DFT results

Calculations on CdSnSbAs (space group Cc) with r2SCAN+rVV10 yield a mean on-site interatomic force constant (IFC) for Cd of 83 N/m, a mean on-site interatomic force constant (IFC) for Sn of 147 N/m, a mean on-site interatomic force constant (IFC) for Sb of 127 N/m and a mean on-site interatomic force constant (IFC) for As of 138 N/m.